Simulation summary

Formula & Symmetry & measured & Method & R2SCAN gap with the coupling [eV] \\
\hline
TlLuTe$_{2}$ & R-3m & - & r2SCAN+SOC & 0.62 \\
C$_{12}$H$_{18}$IN & P2$_{1}$ & - & r2SCAN+SOC & 3.47 \\
InSb & P4$_{2}$/mnm & InSb (sphalerite, F-43m): band gap 0.17 eV (300 K, direct) & r2SCAN+SOC & 0.00 \\